Task: estimate the hybrid DFT (HSE06) result for Y2TiVO6 (P21/c, no. 14).
Answer: calculated band gap 1.72 eV

Task: estimate the hybrid DFT (HSE06) result for stannite copper magnesium tin sulfide.
Answer: phonon thermal conductivity along a at 300 K from the BTE with HSE06 force constants 5.61 W/m·K, b-axis lattice thermal conductivity at 300 K (HSE06, phonon BTE) 5.61 W/m·K, phonon thermal conductivity along c at 300 K from Boltzmann transport calculations with the HSE06 hybrid functional 5.61 W/m·K, phonon MFP at 50% of cumulative κ_L at 300 K from the HSE06 Boltzmann transport equation 144.6 nm, HSE06-BTE average κ_lat at 300 K with no isotope scattering 5.65 W/m·K and proportion of heat-carrying phonon scattering due to 4-phonon interactions at 300 K (Peierls-Boltzmann equation, HSE06 hybrid functional) 17.3 %